rSCAN gives PdLaSb in F4̄3m, no. 216 a calculated band gap of 0.45 eV.
PET-OMat-S (machine-learned potential) predicts that BiAgSrBa in F4̄3m, no. 216 (at 2 GPa) has a lowest optical phonon at the zone centre (negative if imaginary) of 58.81 cm⁻¹.
r²SCAN predicts that LaRhZn in P-62m has a reflectance (450 nm) of 53 %, a reflectance (550 nm) of 58 %, a reflectance (633 nm) of 53 % and a reflectance (650 nm) of 54 %.
vdW-DF2 predicts that trigonal Se in P3121 has a lowest optical phonon at the zone centre (negative if imaginary) of 96.17 cm⁻¹.
r2SCAN+U gives RbVS₂O₈ in P3̄, no. 147 a field gradient Vzz (Rb) of 4.24 ×10²¹ V/m², a field gradient's asymmetry (Rb) of 0.00, a quadrupole coupling size (Rb) of 13.7 MHz, a highest NQR line (Rb) of 6.84 MHz, a field gradient Vzz (V) of 7.44 ×10²¹ V/m² and a field gradient's asymmetry (V) of 0.00.
r²SCAN predicts that Sc₃GeN in Cmcm, no. 63 has a permittivity at 633 nm (ε1) of 6.3 and a permittivity at 633 nm (ε2) of 13.
r2SCAN+rVV10 gives SnSeS in P6₃mc, no. 186 a rms displacement at 298 K (Sn, c) of 0.146 Å, a rms displacement at 298 K (Sn, perpendicular to c) of 0.086 Å, a rms displacement at 298 K (Se, c) of 0.115 Å, a rms displacement at 298 K (Se, perpendicular to c) of 0.106 Å, a rms displacement at 298 K (S, c) of 0.116 Å and a rms displacement at 298 K (S, perpendicular to c) of 0.104 Å.
r²SCAN gives ZrPu₃Li₄Se₈ in R3̄m, no. 166 a volume of 23.4 Å³/atom.
r2SCAN+U predicts that FeMn₄O₈ in C2/m, no. 12 has a bulk over shear modulus of 1.78, a longitudinal sound speed of 6.19 km/s, a transverse sound speed of 3.51 km/s, a mean sound speed of 3.90 km/s, a Debye temperature of 512 K and a minimum lattice thermal conductivity of 1.4 W/(m K).
r2SCAN + SOC predicts that holes in Sc₂Ca₂Si₂O in I4/mmm, no. 139 (remark: The undoped crystal's own electrons and holes change the coefficient by 10 μV/K or more up to 10²⁰ per cm³ at 300 K, up to 10²⁰ at 600 K and up to 10²¹ at 900 K, and the second set's often at heavier doping and lower temperature too. Those values, of which some even have their sign reversed, hang on the overlap, and on giving electrons and holes the same relaxation time. r2SCAN can close a real gap) has a highest power factor over relaxation time (300 K) of 2.1 ×10¹⁰ W/(m K² s), a highest power factor over relaxation time (600 K) of 6.3 ×10¹⁰ W/(m K² s) and a highest power factor over relaxation time (900 K) of 12 ×10¹⁰ W/(m K² s).
r2SCAN+rVV10 gives C₂₁H₁₈O₇ in P1, no. 1 a mean Bader basin volume (C) of 9.3 Å³, a mean Bader basin volume (H) of 5.9 Å³ and a mean Bader basin volume (O) of 15.2 Å³.
r²SCAN predicts that the (100) surface of TiIrSn in F-43m (slab: large) has an adsorption energy of F by r2SCAN of -1.417 eV.